First-principles data

DFT-r2SCAN gives CaBe2N2 (P4/mbm, tetragonal) a cell volume of 107.6 Å³ and a number of atoms in the cell of 10.